Compound  Space group  System  Method  Remark  Result
Cd₃Te₂Cl₂  #199  -  PBE0-1/3+SOC  -  lowest optical-branch frequency at the BZ center (negative for an imaginary mode) 26.02 1/cm
rutile VO₂  #136  uniaxial strain ∥ [110]: +2%  HSE12s  -  lowest optical-branch frequency at the BZ center (negative for an imaginary mode) -359.0 1/cm
PtIn2  Fm-3m  +1.5% uniaxial strain along [110]  WC  -  lowest optical-branch frequency at the BZ center (negative for an imaginary mode) 129.8 1/cm
SrCa2SSe2  Immm  -3.6% biaxial strain in the (001) plane  PET-MAD-S 1.6 (machine-learned potential)  -  lowest optical-branch frequency at the BZ center (negative for an imaginary mode) 109.2 1/cm
Sb₂AlAs₃  #164  -  PET-MAD-S 1.6 (machine-learned potential)  -  lowest optical-branch frequency at the BZ center (negative for an imaginary mode) -89.41 1/cm
Al₂GaP₂As  #156  uniaxial strain ∥ [112̄0]: +2%  r2SCAN meta-GGA  -  lowest optical-branch frequency at the BZ center (negative for an imaginary mode) 74.53 1/cm; κ_l,avg (300 K) 42.32 W/(m K); lattice thermal conductivity κ_⊥ (normal to c) at room temperature 47.22 W/(m K); κ_L along the c axis at room temperature 32.52 W/(m K); orientation-averaged phonon thermal conductivity at room temperature for isotopically pure material 42.97 W/(m K)
TiPtAl  P63/mmc  +2.4% uniaxial strain along [11-20]  DFT (PBEsol)  -  lowest optical-branch frequency at the BZ center (negative for an imaginary mode) 75.09 1/cm
MnSi₄  #229  lattice fixed to that of MnGe₄  HSE06 hybrid DFT  doubtful  lowest optical-branch frequency at the BZ center (negative for an imaginary mode) -139.5 1/cm